Simulation summary

When a (021) slab of GdBiO4 (C2/c, monoclinic) (terminated by half a layer of O, with O, half a layer of O and O beneath) is calculated with r2SCAN, the magnetic moment within the atomic spheres of the uppermost Gd atoms is 6.85 Bohr magnetons.

We ran r2SCAN on LaGdV2O8 (I-4m2) and found that its average volume of lanthanum atoms by Bader partitioning is 17.4 Å^3, its average volume of gadolinium atoms by Bader partitioning is 14.4 Å^3, its average volume of vanadium atoms by Bader partitioning is 7.5 Å^3 and its average volume of oxygen atoms by Bader partitioning is 15.9 Å^3.

When a (110) slab of HgZnSe2 (Pna21, orthorhombic) (HgSe-terminated, with HgSe beneath, from the bulk band edges) is calculated with HSE06, the E_vac − E_CBM is 4.8 eV.

When CsRbK2Sr4Bi4 (I4mm, tetragonal) ((001) in-plane biaxial strain of +1.6%, no out-of-plane cell relaxation) is calculated with HSE06, the calculated direct gap Eg,dir is 1.216 eV, the reciprocal of the direction-averaged inverse hole effective mass is 0.852 m_0 and the 50th-percentile optical transition energy is 3.358 eV.